DFT results

- Na$_3$PuO$_4$(O$_2$) (space group P2$_1$/c): HSE calculated direct gap E$_g$^dir 2.55 eV
- Sr(NO3)2 (space group Pa-3): B3LYP calculated direct gap E$_g$^dir 6.12 eV
- C$_6$H$_7$NO$_2$ (space group P-1): HSE calculated direct gap E$_g$^dir 5.25 eV, calculated E$_g$ (with SOC) 5.04 eV
- calcium thorium nitride (CaThN$_2$) (space group R-3m): r²SCANh calculated direct gap E$_g$^dir 2.25 eV, calculated E$_g$ (with SOC) 1.95 eV, crystallographic density D$_x$ 7.42 g/cm3, energy above the convex hull of competing phases 13 meV per atom
- francium rubidium silver phosphide (FrRb$_2$Ag$_3$P$_2$) (space group R-3m): HSE calculated direct gap E$_g$^dir 1.89 eV, calculated E$_g$ (with SOC) 1.84 eV, calculated direct band gap with SOC 1.84 eV
- RbPbIO$_6$ (space group P6$_3$22): HSE calculated direct gap E$_g$^dir 3.18 eV, calculated E$_g$ (with SOC) 3.06 eV, calculated direct band gap with SOC 3.19 eV
- strontium niobium oxide (Sr$_4$Nb$_2$O$_9$) (space group P6$_3$/m): r²SCANh calculated direct gap E$_g$^dir 5.34 eV, crystallographic density D$_x$ 4.83 g/cm3, energy above the convex hull of competing phases -6 meV per atom
- Li$_{10}$ZnP$_4$S$_{16}$ (space group P1): HSE calculated direct gap E$_g$^dir 3.83 eV, calculated E$_g$ (with SOC) 3.83 eV
- TiTeSe$_4$ (space group Imma): HSE calculated direct gap E$_g$^dir 0.59 eV, calculated E$_g$ (with SOC) 0.48 eV, calculated direct band gap with SOC 0.57 eV
- DyCo(CN)$_6$·4H$_2$O (space group Cmcm): r²SCAN+rVV10 (remark: 4f levels left out) calculated direct gap E$_g$^dir 4.85 eV
- NaSr4B3N6 (space group Im-3m): HSE calculated direct gap E$_g$^dir 3.99 eV, calculated E$_g$ (with SOC) 3.11 eV
- NaLa3CdO6 (space group R-3c): HSE calculated direct gap E$_g$^dir 5.26 eV